formula; space group; theory; result
TiMo2Si2C5; P3m1; OFR2; cell volume V (10 atoms) 118.4 Å³
AgBSe2; I-42d; DFT-r2SCAN; "cell volume 305.8 Å³; number of atoms in the cell 16"
wurtzite boron monophosphide; P6_3mc; DFT-r2SCAN; "volume of the unit cell 46.72 Å³; number of atoms in the cell 4"
Ta4As3P5; P1; PET-OMAD-S (machine-learned potential); "unit cell volume 196.4 Å³; number of atoms in the cell 12; volume per atom 16.37 Å³"
Ac2SeTeBr2; P-3m1; M06-SX; unit cell volume (Z = 1) 193.6 Å³
CaZnGe; P63/mmc; DFT-r2SCAN; "unit cell volume 129.7 Å³; number of formula units Z 2"
CsNCO; R3m; DFT-PBEsol; "volume of the conventional unit cell (hexagonal axes) 316.2 Å³; number of atoms in the cell 12; volume per atom 26.35 Å³"
GeBi4Te7; P-3m1; rev-vdW-DF2; "unit cell volume (Z = 1) 399.5 Å³; volume per atom 33.29 Å³"
Hf2Nb3N5; P-6m2; PET-OMat-S (machine-learned potential); unit-cell volume (Z = 1) 114.2 Å³
Mg2ScNbO6; P4/mmm; SevenNet-0 (machine-learned potential); cell volume (10 atoms) 128.2 Å³
Pr2Br3Cl3; P-6; r2SCAN+rVV10; "cell volume 221.9 Å³; number of formula units Z 1"
HfAuGa; F-43m; DFT-r2SCAN; "conventional cell volume 240.1 Å³; number of atoms in the cell 12"
Ta4B3P; R-3m; DFT-PBEsol; cell volume V (hexagonal axes, Z = 3) 308.7 Å³
CsKLi2ZrS4; P2; MS1; unit cell volume (9 atoms) 256.2 Å³
YAB (yttrium aluminum borate); R32; DFT-PBE; "cell volume (hexagonal axes) 555.0 Å³; number of formula units Z 3"
Cs2AsF5; Cmcm; DFT-r2SCAN; unit cell volume (Z = 4) 651.2 Å³
Zn3PbSe4; Pm-3m; DFT-r2SCAN; "volume of the conventional unit cell 172.9 Å³; number of atoms in the cell 8"
CrGeRuO6; P4_2nm; r2SCAN+U; "volume of the unit cell 179.3 Å³; number of formula units Z 2; volume per atom 9.960 Å³"
Hf2Zn; I4/mmm; DFT-PBEsol; "unit cell volume 114.0 Å³; number of atoms in the cell 6"
CoNiCuAl2; P3m1; EAM (force field); "conventional cell volume 74.50 Å³; number of atoms in the cell 5"
Li2CuSiP; Imm2; DFT-r2SCAN; conventional cell volume (Z = 2) 147.2 Å³
La2Cd7Bi7; Cm; DFT-r2SCAN; "volume of the unit cell 1071 Å³; number of atoms in the cell 32"
CdPtCl6; R-3m; rev-vdW-DF2; unit-cell volume (hexagonal axes, 24 atoms) 691.3 Å³
B1 zinc telluride; -; SCAN; "volume of the conventional unit cell 183.4 Å³; number of formula units Z 4"